Compound	Symmetry	Case	Functional	Remark	Result	observed
NaLiCa2F6	R3	-	r²SCAN	-	ΔHf -3.69 eV atom⁻¹	-
Ba2ThO4 (111) surface	#55	-	r²SCAN	-	surface energy σ 0.76 J/m2	-
SrAu11Cu	#2	neutral Au-site vacancy (V_Au) (next to 8 Au and 2 Cu), 26-atom cell	HSE06	-	density of states within about 0.4 eV of the Fermi energy 0.220 states/eV per atom	-
Sr2Ag3InBi4	P-4m2	-	r2SCAN+rVV10	-	ΔHf -0.34 eV atom⁻¹	-
Cd2HfO4	#12	+2.25% biaxial strain in the (001) plane, other dimensions held	PET-MAD-S 1.6 (machine-learned potential)	-	lowest optical phonon frequency at Γ (imaginary shown as negative) 56.45 1/cm	-
Cu2BeSiSe4	Pmn21	-	r²SCAN	-	bulk modulus 75 GPa	-
ScAl7O12 (11-1) surface	#7	-	r²SCAN	-	surface energy σ 1.92 J/m2	-
KNp3O9	#1	-	r2SCAN+U	-	minimum neptunium–oxygen bond distance d_min 1.90 Å; minimum potassium–oxygen bond distance d_min 2.85 Å	-
dolomite-type MgCdC2O6	#148	-1.5% uniaxial strain along [11-20]	r²SCAN	-	unit-cell edge length a 4.794 Å; lattice parameter c 15.63 Å; density 4.153 g/cc; avg. NN distance rNN 1.468 Å; minimum distance from Mg to its nearest neighbors 2.057 Å; first-shell Mg bond distance (max.) 2.081 Å	unstrained MgCdC2O6 (dolomite type, R-3): a = 4.777, c = 15.641 Å
amorphous 68.7HfO2-22.7La2O3-8.6SiO2 (mol%)	-	-	r2SCAN+rVV10	a learned potential made the glass	density 7.66 g/cc	-
AgBi	#11	-	r2SCAN+rVV10	-	hyperbolic bandwidth 0.00 eV; mean interband ε″ (800–2500 nm) 32	-
BaSr2Ag4	#71	-	r²SCAN	-	bulk modulus 33 GPa	-
ThPS	#129	-	r²SCAN	-	bulk modulus 104 GPa	-
MgSi0.375Ge0.625P2	I-42d	random alloy	r²SCAN	-	ΔHf -0.45 eV atom⁻¹	-
Sc3TaN4	#65	-	r²SCAN	-	reflectivity (450 nm) 13 %; reflectivity (550 nm) 47 %; reflectivity (633 nm) 74 %; reflectivity (650 nm) 77 %	-
Cc Ga2Se3(010) on F-43m ZnSe(110)	-	-	r2SCAN+rVV10 with HSE06 band edges	-	valence band discontinuity ΔEv (positive if higher in Ga2Se3) -0.08 eV; conduction band discontinuity ΔEc (positive if higher in Ga2Se3) -0.36 eV	-
PtSbS	#29	-	r²SCAN	-	reflectivity (450 nm) 41 %; reflectivity (550 nm) 44 %; reflectivity (633 nm) 49 %; reflectivity (650 nm) 49 %	-
Na3NpCl6	#148	-	r2SCAN+rVV10	-	minimum sodium–chlorine bond distance d_min 2.71 Å; minimum neptunium–chlorine bond distance d_min 2.75 Å	-
Sc4PtIn3	#123	-	r²SCAN	-	Néel temperature 170 K; mean-field critical temperature 295 K; Curie-Weiss temperature θCW 265 K; energy span of the magnon dispersion 702 meV	-
amorphous 57.9HfO2-16.4Al2O3-9.4La2O3-16.4ZrO2 (mol%)	-	-	r2SCAN+rVV10	a learned potential made the glass	density 7.10 g/cc	-
CaMgAuAl	Amm2	-	r²SCAN	-	bare Drude plasma energy 4.15 eV; minimum unscreened plasma energy over polarizations 3.68 eV; ħω of the lowest plasmon 11.88 eV; localized surface plasmon resonance quality factor −ε1/ε2 at 633 nm 0.07; solar absorptivity of the opaque material 37 %; daylight transmittance of a 10 nm film 25 %	-
Cs4U3Mo3O20	P1	-	r²SCAN	-	mean Cs Bader volume 37.3 Å³; mean U Bader volume 14.3 Å³; mean Mo Bader volume 10.7 Å³; mean O Bader volume 16.9 Å³	-
K2PbF4	Pbam	-	r²SCAN	-	hole mass parallel to the c-axis 1.8 mₑ; hole effective mass along the a axis 26 mₑ; mh* (∥ b) 30 mₑ	-
ThPt2	#139	-	r²SCAN	-	volume per atom 21.1 A^3/atom	-